Calculated properties

hexagonal-diamond Ge [P6_3/mmc] was studied in PET-MAD-S 1.6 (machine-learned potential), where its unit-cell volume equals 92.12 Å³ and its number of atoms in the cell equals 4.